Calculated properties

With r2SCAN, we obtain for YHf$_2$N$_3$ (space group #139) a net magnetization of 0.0 μB/atom.
With PBEsol, we obtain for LaNiZnGa$_2$ (space group #119) an atomic volume of 18 Å³/atom.
Calculations on a sheet of CaPb2Br6 (space group C2/m) (1 layer) with MS1 (remark: doubtful: it includes the strain energy of another functional's geometry) yield a heat of formation of -1.4 eV per atom.
Calculations on PdAg$_3$H (space group #123) with G0W0 from r2SCAN yield an excited-electron lifetime at 2 eV from one-shot GW of 12.3 fs, a single-shot GW inelastic MFP of excited electrons at 2 eV of 14.7 nm, a single-shot GW inelastic MFP of excited electrons at 5 eV of 2.8 nm, an inelastic lifetime τ of 2 eV holes in the G0W0 approximation of 13.0 fs and an inelastic mean free path (IMFP) of 2 eV holes from G₀W₀ of 3.7 nm.
With r2SCAN, we obtain for FeNiSi (space group Pnma) a heat of formation of -0.4 eV per atom.
When Fe3Al2Si3O12 (Ia-3d) is measured, the bulk modulus is 176 GPa (garnet, 298 K). With HSE06, we obtain for Fe3Al2Si3O12 (space group Ia-3d) a bulk elastic modulus of 175 GPa.
Calculations on Ca$_2$Pd$_3$AgSn$_4$ (space group #115) with r2SCAN yield a bulk elastic modulus of 80 GPa.
With r2SCAN, we obtain for RhZnIn$_2$ (space group #194) a density of states at the Fermi level of 0.21 per eV per atom.
With r2SCAN, we obtain for TlCoHfS$_3$ (space group #11) a conduction-band effective mass of 1.20 m_e.
Calculations on the (331) surface of Na8SnSb4 (space group Fd-3m) with r2SCAN+rVV10 yield a surface energy of 0.4 J m⁻².
Calculations on Tl$_2$SiSe$_3$ (space group #2) with r2SCAN and r2SCAN+rVV10 yield an ε(0) of 20.
With r2SCAN+rVV10, we obtain for InC (space group Immm) an atomic volume of 19 Å³/atom.